Computed values

| Crystal | Space group | System | Method | Remark | Result | measured |
|---|---|---|---|---|---|---|
| Cs4Ag2VPS8 | P-1 | - | DFT-HSE06 | - | crystal density 3.42 g/cm^3 | - |
| Ca2BiTaO6 | C2/m | - | DFT-r2SCAN | - | ΔH_f -2.77 eV per atom | - |
| Ca2MnAsO6 | P21/m | - | r2SCAN+U | - | B_0 163 GPa | - |
| Rb3MnSc2S6 | C2/m | - | DFT-r2SCAN | - | electron band mass 20.00 m₀ | - |
| zircon-type ZrSiO4 | - | nearest-neighbor V_Si–H_i pair | DFT-r2SCAN | the host may rearrange around v_Si–H_i(0) | (0/3-) charge transition level above the VBM 1.67 eV | - |
| Ga5Al7 | C2/m | - | DFT-r2SCAN | - | imaginary part of the dielectric constant due to interband transitions at 3 eV 4.0; imaginary part of the dielectric constant due to interband transitions at 5 eV 0.83 | - |
| Pr2Co15Al2 | R-3m | - | DFT-r2SCAN | - | number of electrons in occupied 5d states per Pr atom 2.6; normalized first moment of the occupied Pr 5d projected density of states about E_F -2.64 eV; number of electrons in occupied 3d states per Co atom 7.8; normalized first moment of the occupied Co 3d projected density of states about E_F -2.63 eV; number of electrons in occupied 3p states per Al atom 2.5; normalized first moment of the occupied Al 3p projected density of states about E_F -4.33 eV | - |
| Cd4BeSe5 | I-4 | V_Be defect | r2SCAN+rVV10 with HSE06 band edges | further charges may be stable | number of singly occupied orbitals in the +2 charge state 0.00; number of singly occupied orbitals in the 0 charge state 0.00; number of singly occupied orbitals in the -1 charge state 1; number of singly occupied orbitals in the -2 charge state 0.00 | - |
| Lu4NiGa12 | Im-3m | - | DFT-r2SCAN | - | mean atoms-in-molecules (AIM) basin volume for Lu 14.8 Å³; mean atoms-in-molecules (AIM) basin volume for Ni 14.7 Å³; mean atoms-in-molecules (AIM) basin volume for Ga 18.5 Å³ | - |
| ZnTh6S4 | Cmcm | - | DFT-r2SCAN | - | volume per atom 25.6 Å3/atom | - |
| MnFe3O2(PO4)2 | C2 | - | DFT-HSE06 | - | HSE06 mean altermagnetic band splitting 0.229 eV | - |
| GaAs0.364P0.636 | F-43m | random mixed crystal | DFT-r2SCAN | - | volume per atom 21.1 Å3/atom | - |
| InGa2NAs2 | Imm2 | - | PET-OMAD-S (machine-learned potential) | - | Hill shear modulus 38.18 GPa; Young's modulus (Voigt–Reuss–Hill average) 99.04 GPa; VRH Poisson's ratio 0.297; theoretical Vickers hardness (H_v, empirical model) 5.765 GPa; longitudinal wave velocity of the polycrystalline aggregate 4.772 km/s; v_t (polycrystal) 2.564 km/s | - |
| Pm-3m NiAl(110) on I-42d ZnGeAs2(110) | - | - | r2SCAN+rVV10 with HSE06 band edges | this method failed a lab check: a barrier's change between two metals on one substrate | Φ_Bn 0.37 eV; Φ_Bp 0.65 eV | - |
| RuI3 | R-3 | 2D sheet, thickness of 5 layers | r2SCAN+rVV10 | - | energy of cleavage 0.27 J/m2 | - |
| (021)-oriented Y2Co3Si5 surface | Ibam | terminated by Y2Co3Si5 over Y2Co3Si5 | DFT-r2SCAN | - | out-of-plane displacement of outer silicon atoms (positive away from the slab centre) 0.08 Å; out-of-plane displacement of outer cobalt atoms (positive away from the slab centre) -0.21 Å; out-of-plane displacement of outer yttrium atoms (positive away from the slab centre) -0.04 Å | - |
| Sr4Rh | Fdd2 | - | DFT-r2SCAN | - | zz component of the Rh electric-field-gradient tensor in its principal axis system -1.38 ×10²¹ V/m²; rhodium electric field gradient (EFG) asymmetry parameter 0.35 | - |
| Ce5YP6 | C2/m | - | DFT-r2SCAN | - | NN Y–P separation 2.90 Å; NN Ce–P separation 2.94 Å | - |
| Ba3Ta2VO9 | P-3m1 | (01-12) surface, ending in half a plane of O over BaTaO, from the bulk band edges | DFT-HSE06 | - | surface electron affinity (EA) 1.39 eV | - |
| SrMg2WN4 | Pmn21 | - | r2SCAN shifted to the HSE06 gap | - | refractive index for 589 nm light polarised parallel to the a-axis 2.31; n_b(589 nm) 2.30; RI at 589 nm (along c) 2.30 | - |
| rhombohedral LaAlO3 | R-3c | N on O's site next to a vacancy of Al | DFT-HSE06 | the host may rearrange around v_Al(-1) | association energy (N_O^3+ + V_Al^- -> (N_O-V_Al)^2+, energy cost of separating the pair) 5.86 eV | - |
| SiO2 | Ibam | - | DFT-r2SCAN | - | computed band gap 6.44 eV | SiO2 (phase not stated): band gap = 9.0 eV (300 K) |
| La8AuZn2 | C2/m | - | DFT-r2SCAN | - | shear modulus of elasticity 13.6 GPa; Young's modulus 36.4 GPa; Poisson ratio (ν) 0.34; crystal density 6.94 g/cm^3; bulk modulus B 37.2 GPa; universal anisotropy factor A_U 0.89 | - |
| CrPt6Ga | P4/mmm | - | DFT-r2SCAN | - | number of electrons in occupied 3d states per Cr atom 4.9; normalized first moment of the occupied Cr 3d projected density of states about E_F -2.06 eV; number of electrons in occupied 5d states per Pt atom 8.9; normalized first moment of the occupied Pt 5d projected density of states about E_F -3.60 eV; number of electrons in occupied 4s states per Ga atom 1.2; normalized first moment of the occupied Ga 4s projected density of states about E_F -7.19 eV | - |
| NaBa2Cu3S5 | C2/m | geometry: r2SCAN | r2SCANh | - | computed band gap 1.32 eV | - |
| CaNi2Al | Pmmn | - | DFT-r2SCAN | - | L* value 78; a* 3; b* (CIELAB color) 1; CIELAB chroma C* 3 | - |
| Ba3Cd2Sb4 | C2/m | - | r2SCAN+rVV10 | - | real part of the dielectric function at 633 nm 19; imaginary part of the relative permittivity at 633 nm 7.9 | - |
| Zn2SnGeP4 | I-4 | - | DFT-r2SCAN | - | maximum squared thickness-shear coupling factor 0.0 %; highest transverse thin-film piezoelectric coefficient e_31,f 0.06 C m⁻²; maximum energy harvesting figure of merit 0 GPa | - |
| Cu2Al3 | P-3m1 | Rh substituting for Cu, 1 in 18 | r2SCAN+rVV10 | - | electronic DOS in a window of about ±0.4 eV centered on the Fermi energy 0.221 states/eV per atom | - |
| (100)-oriented Ag2SnTe2Se surface | Cmc21 | terminated by Te over Ag, from the bulk band edges | r2SCAN+rVV10 | - | E_vac − E_VBM 5.05 eV | - |
| CuAu-I ordered InGaAs2 | - | nearest-neighbor Be_Ga–C_As pair, alloy with ordered site occupancy | DFT-HSE06 | shallow levels aren't counted | charge state with the lowest formation energy at every E_F in the gap -2 e | - |
| HfPd6Au5 | Cmmm | - | DFT-r2SCAN | - | computed band gap 0.00 eV | - |